Ru-99 Moessbauer spectrometry of monoclinic CaLa₈Ru₄ in C2/m was studied in DFT (r2SCAN), where its mean isomer shift δ with respect to metallic ruthenium equals 0.26 mm/s.
Ru-99 Moessbauer spectrometry of orthorhombic V₃MoRu₂ in Cmmm was studied in DFT (r2SCAN), where its mean isomer shift δ with respect to metallic ruthenium equals 0.08 mm/s.
Ru-99 Moessbauer spectrometry of orthorhombic FeRu₆Al₅ in Cmmm was studied in DFT (r2SCAN), where its mean isomer shift δ with respect to metallic ruthenium equals -0.34 mm/s.
Within DFT (r2SCAN), Ru-99 Moessbauer spectrometry of monoclinic NiRu₃P₈ in P2/m is found to have a mean isomer shift δ with respect to metallic ruthenium of -0.24 mm/s.
Within DFT (r2SCAN), the 99Ru Mössbauer spectrum of Ta3MnRu4 in Pmmm is found to have a mean isomer shift δ with respect to metallic ruthenium of -0.08 mm/s.